Computed values

With vdW-DF-cx, we obtain for RuZn (P4/mmm) (cell parameters taken from FeZn) a density of states within about 0.2 eV of the Fermi level of 1.224 states/eV per atom and a mean Fermi velocity of 4.335 10⁵ m/s.

With r2SCAN meta-GGA, we obtain for F$_{6}$RhTl$_{2}$ (Fm$\bar{3}$m) a density of states within about 0.2 eV of the Fermi level of 0.721 states/eV per atom, a spin polarisation near the Fermi level of -98.92 % and a largest spin moment on one atom of 0.526 μB.

Calculations on Nb3CoNi2Si3 (P3m1) (+0.5% biaxial strain in the (0001) plane) with r2SCAN meta-GGA (remark: doubtful: the average over energy may be far from the value at the Fermi level itself, and can even change the other way) yield a density of states within about 0.2 eV of the Fermi level of 0.468 states/eV per atom.

Calculations on Ni$_{4}$SbSn$_{3}$ (Cm) with SG4 yield a density of states within about 0.2 eV of the Fermi level of 0.474 states/eV per atom.

With r2SCAN meta-GGA, we obtain for Bi$_{2}$O$_{6}$Zn (C2/m) a density of states within about 0.2 eV of the Fermi level of 0.105 states/eV per atom.

With HSE06 hybrid DFT, we obtain for FeIrSi8 (Cmmm) a density of states within about 0.2 eV of the Fermi level of 0.153 states/eV per atom.

With BLYP+SOC, we obtain for Sc5Co4Pb (P4/mmm) a density of states within about 0.2 eV of the Fermi level of 0.523 states/eV per atom, a largest spin moment on one atom of 0.393 μB and a largest orbital moment on one atom, in size of 0.023 μB.

Calculations on a (001) slab of GaTi$_{2}$ (Cmcm) (4.5 Å thick layer) with HSE06 hybrid DFT yield a density of states within about 0.2 eV of the Fermi level of 1.115 states/eV per atom.